r2SCAN gives Cs2 H6 Na1 Y1 (Fm$\bar{3}$m) a cell volume V of 791.6 Å³ and a number of atoms in the cell of 40.
PBEsol predicts that Al5 Cd7 Mn2 (C2) has a unit cell volume of 501.0 Å³, a number of formula units Z of 2 and a volume per atom of 17.89 Å³.
PBEsol predicts that CoAl (R-3m) has a unit cell volume (hexagonal axes) of 71.68 Å³ and a number of formula units Z of 3.
r2SCAN0 predicts that triclinic silver dimolybdate has a unit cell volume of 293.5 Å³, a number of formula units Z of 2 and a volume per atom of 13.34 Å³.
r2SCAN predicts that Ce1 Ni1 Si2 (Cmcm) has a unit cell volume of 270.7 Å³ and a number of formula units Z of 4.
rev-vdW-DF2 gives Ga1 Ge2 Sb1 Te5 (P3m1) a cell volume V (Z = 1) of 255.5 Å³.
r2SCAN predicts that Be3 Mn1 N3 (C222$_1$) has a unit cell volume (28 atoms) of 226.5 Å³.
r2SCAN predicts that Cu2 Ru3 Ta1 Ti3 (I4mm) has a unit-cell volume (Z = 2) of 257.8 Å³.